DFT results

GGA-PBEsol run on Rb2P5N [Fmmm] (remark: doubtful: the cell and its end members may not have kept one structure) finished: mixing enthalpy with respect to I4/mcm RbN3 and I4/mcm RbP3 = 0.083 meV per atom